DFT results

Crystal; Symmetry; Method; Result
diopside (CaMgSi2O6); C2/c; PBE0; "unit-cell volume 442.4 Å³; number of formula units Z 4"
Y3Sc3GaN7; No. 160; PBE; "cell volume (hexagonal axes) 530.5 Å³; number of atoms in the cell 42"
MnCu7Bi4; No. 38; PBE; unit cell volume (24 atoms) 440.9 Å³
NbWMo4; No. 35; HSE06; "cell volume 189.9 Å³; number of formula units Z 2"